PET-OMat-S (machine-learned potential) predicts that RbNa2ReO4 in I-4 has a unit cell volume of 278.3 Å³ and a number of formula units Z of 2.
LAK gives Be₂Ti in P6/mmm, no. 191 a unit cell volume of 34.82 Å³ and a number of formula units Z of 1.
HSE06 predicts that AlNiPt₂ in P4/mmm, no. 123 (remark: doubtful) has a unit cell volume of 54.64 Å³, a number of formula units Z of 1 and a volume per atom of 13.66 Å³.
SevenNet-0 (machine-learned potential) predicts that CuH₄Sr in I4/mcm, no. 140 has a unit cell volume of 293.9 Å³, a number of atoms in the cell of 24 and a volume per atom of 12.24 Å³.
r2SCAN+rVV10 gives Rb2NiTe2 in Immm a unit cell volume of 330.7 Å³ and a number of formula units Z of 2.
r2SCAN+rVV10 gives 1T-MnSe₂ a unit cell volume (Z = 1) of 62.46 Å³ and a volume per atom of 20.82 Å³.
r²SCAN predicts that Al₃CuY₂ in Cm, no. 8 has a unit cell volume of 243.4 Å³ and a number of atoms in the cell of 12.
LDA predicts that B2 RuV in Pm-3m, no. 221 has a unit cell volume of 25.64 Å³ and a number of atoms in the cell of 2.
MACE-MPA-0 (machine-learned potential) gives stannite-type Cu₂HgS₄Sn a unit cell volume of 351.4 Å³, a number of atoms in the cell of 16 and a volume per atom of 21.96 Å³.
r²SCAN gives GeMn₄Ru in Cmmm, no. 65 a unit cell volume of 170.2 Å³ and a number of atoms in the cell of 12.
r²SCAN gives AsBa₂Na₃Sb₂Sr in Amm2, no. 38 a unit cell volume of 590.3 Å³, a number of formula units Z of 2 and a volume per atom of 32.80 Å³.
PBEsol gives BiCdHf in Fmmm, no. 69 a unit cell volume of 576.7 Å³ and a number of atoms in the cell of 24.
HSE06 predicts that pyrochlore Ge₂In₂O₇ has a unit cell volume (88 atoms) of 919.5 Å³ and a volume per atom of 10.45 Å³.
Stillinger-Weber (force field) gives CdHg₄STe₄ in Imm2, no. 44 a unit cell volume of 635.7 Å³, a number of formula units Z of 2 and a volume per atom of 31.78 Å³.
PBEsol predicts that AsAu₂K in Cmcm, no. 63 has a unit cell volume of 446.5 Å³ and a number of formula units Z of 4.
r2SCAN+rVV10 gives EuCu2Te2 in P-3m1 a unit cell volume of 121.3 Å³, a number of atoms in the cell of 5 and a volume per atom of 24.27 Å³.
PBE predicts that Pb2CdTeO6 in P21/c has a unit cell volume of 294.6 Å³ and a number of formula units Z of 2.
PET-MAD-S 1.6 (machine-learned potential) predicts that HfO₄W in F222, no. 22 has a unit cell volume (Z = 4) of 305.0 Å³ and a volume per atom of 12.71 Å³.
r²SCAN gives CaIn₂O₄ in Cmcm, no. 63 a unit cell volume of 354.0 Å³ and a number of atoms in the cell of 28.
r2SCAN+U+rVV10 predicts that SnMo2O6 in Pbcn has a unit cell volume of 417.2 Å³ and a number of atoms in the cell of 36.
MS0 predicts that CdPbS₃Sn in P3m1, no. 156 has a unit cell volume (Z = 1) of 143.0 Å³.
r²SCAN predicts that KN3 in R-3m has a unit cell volume (hexagonal axes, 12 atoms) of 244.6 Å³.
r2SCANh gives Mg₄N₂Se in R-3m, no. 166 a unit cell volume (hexagonal axes, 21 atoms) of 287.3 Å³ and a volume per atom of 13.68 Å³.
PBE0 gives Na2ZrF6 in P21/c a unit cell volume of 488.9 Å³, a number of atoms in the cell of 36 and a volume per atom of 13.58 Å³.
PET-MAD-S 1.6 (machine-learned potential) gives HfZrCN in I41md a unit cell volume (16 atoms) of 197.6 Å³.
PBEsol gives AuCu₃Sn₄ in C2/m, no. 12 a unit cell volume (Z = 2) of 309.8 Å³.
rMS-RPBEl predicts that NTa₃ in P-6m2, no. 187 has a unit cell volume (Z = 1) of 58.72 Å³.
r2SCAN+rVV10 gives Ag2HgSiS4 in I-4 a unit cell volume (Z = 2) of 353.6 Å³.
PBE gives Al₃La₈Ni in P6₃mc, no. 186 a unit cell volume of 708.2 Å³, a number of atoms in the cell of 24 and a volume per atom of 29.51 Å³.
PBEsol gives double perovskite Ca₃O₆W a unit cell volume of 253.4 Å³ and a number of formula units Z of 2.
HSE06 gives Cd2P3Cl in C2/c a unit cell volume of 548.9 Å³ and a number of formula units Z of 4.
r²SCAN predicts that NaZn2InSe4 in I-4 has a unit cell volume of 418.2 Å³ and a number of formula units Z of 2.